{"formula": "tetragonal CsHS", "sg": "#87", "xc": "r²SCAN+rVV10", "volume [Å³/atom]": 25}